Computed values

BEEF-vdW predicts that tetragonal Zr$_3$TiCo$_4$Ni$_4$Zn$_4$ (I$\bar{4}$2m) (remark: doubtful: it includes the strain energy of another functional's geometry) has an energy of mixing from TiCoNiZn and ZrCoNiZn in the I-4m2 structure of 1.099 meV/atom.